r²SCANh gives ilmenite NaBiO3 (R-3, no. 148) a formation energy of -1.24 eV per atom.